When tetragonal NbMn₂Pt (space group #123) is calculated with r2SCAN + spin-orbit coupling, the orbital contribution to the Pt magnetic moment with spins oriented along the c axis is 0.036 μ_B, the mL(Nb) with spins along the a direction is -0.029 μ_B and the mL(Pt) with spins along the a direction is 0.030 μ_B.